{"compound": "Cs2PbClI3Br2", "space_group": "Fmm2", "method": "HSE06", "formation energy [eV per atom]": -1.16}
{"compound": "BaPdPt", "space_group": "Imma", "method": "r²SCAN", "formation energy [eV per atom]": -0.77}
{"compound": "Ta2VFe3", "space_group": "R-3m", "method": "r²SCAN", "formation energy [eV per atom]": -0.13}
{"compound": "AgCuTiTe3", "space_group": "C2/m", "method": "r2SCAN+rVV10", "formation energy [eV per atom]": -0.43}
{"compound": "C2ONCl", "space_group": "P-1", "method": "rev-vdW-DF2", "formation energy [eV per atom]": -0.08}
{"compound": "RbBeAmF6", "space_group": "P2_1/m", "method": "r²SCAN", "formation energy [eV per atom]": -3.67}
{"compound": "K2Au2ZrTe4", "space_group": "C2", "method": "PET-MAD-S 1.6 (machine-learned potential)", "formation energy [eV per atom]": -0.79}
{"compound": "Sc3In2Al", "space_group": "P4/mmm", "method": "AM05", "formation energy [eV per atom]": -0.47}
{"compound": "CsNa2SbSe4", "space_group": "I-42m", "method": "SCAN+rVV10", "formation energy [eV per atom]": -0.90}
{"compound": "RuPb4P4", "space_group": "P1", "method": "rev-vdW-DF2", "remark": "doubtful: it includes the strain energy of another functional's geometry", "formation energy [eV per atom]": 0.13}
{"compound": "Nb5B4N2", "space_group": "Immm", "method": "r²SCAN", "formation energy [eV per atom]": -1.01}
{"compound": "MgInBi", "space_group": "F-43m", "method": "PBEsol", "formation energy [eV per atom]": -0.08}
{"compound": "KLi2LaCl6", "space_group": "R3", "method": "r²SCAN", "formation energy [eV per atom]": -2.35}
{"compound": "AgHfVO5", "space_group": "C2/c", "method": "r²SCAN", "remark": "doubtful: it relaxed to a cell whose proportions differ from the given one's by over 8%", "formation energy [eV per atom]": -2.55}
{"compound": "In2B4P3Sb3", "space_group": "P3m1", "method": "PBEsol", "formation energy [eV per atom]": 0.20}
{"compound": "AcAg2BS4", "space_group": "I222", "method": "HSE06", "remark": "doubtful", "formation energy [eV per atom]": -1.00}
{"compound": "InAlNbTe5", "space_group": "P1", "method": "r2SCAN+rVV10", "formation energy [eV per atom]": -0.46}
{"compound": "double perovskite lanthanum magnesium titanate", "method": "r2SCAN+rVV10", "formation energy [eV per atom]": -3.63}
{"compound": "NaB15", "space_group": "Imma", "method": "HSE06+D3", "formation energy [eV per atom]": -0.06}
{"compound": "Zr8NiRuGa2", "space_group": "P422", "method": "HSE06", "formation energy [eV per atom]": -0.41}
{"compound": "K5ReO6", "space_group": "C2/m", "method": "r²SCAN", "formation energy [eV per atom]": -1.84}
{"compound": "Y2Ni2Ir5", "space_group": "R-3m", "method": "r²SCAN", "formation energy [eV per atom]": -0.60}
{"compound": "ordered Mn2FeAl0.5Ga0.5", "space_group": "Pmmm", "method": "r²SCAN", "remark": "doubtful: it includes the strain energy of another functional's geometry", "formation energy [eV per atom]": -0.05}
{"compound": "RbFe3Te3", "space_group": "P2_1/m", "method": "r²SCAN", "formation energy [eV per atom]": -0.32}